Calculated properties

r²SCAN run on CrSbS (No. 198) finished: Bader volume averaged over Cr sites = 11.9 Å³, Bader volume averaged over Sb sites = 26.2 Å³, Bader volume averaged over S sites = 22.2 Å³
PET-OMAD-S (machine-learned potential) run on LiAgNaTaTe4 (No. 16) finished: cell volume per atom = 39.0 Å³ per atom